Calculated properties

Crystal, Symmetry, Functional, Total magnetic moment per atom [μB per atom]
Cs2Ag2Cu2TaVTe8, P1, r2SCAN+rVV10, 0.00
Y3Se3S, I4132, r²SCAN, 0.00
C15 LaRu2, -, vdW-DF3-opt2, 0.00
heptachromium tricarbide, Pnma, optB86b-vdW, 0.00